Compound; Space group; Theory; Elastic constant (C11) [GPa]; Elastic constant (C12) [GPa]; Elastic constant (C13) [GPa]; Elastic constant (C22) [GPa]; Elastic constant (C23) [GPa]; Elastic constant (C33) [GPa]
PrNi3In6; Pmmn; r2SCAN; 151; 68.2; 52.0; 145; 58.3; 132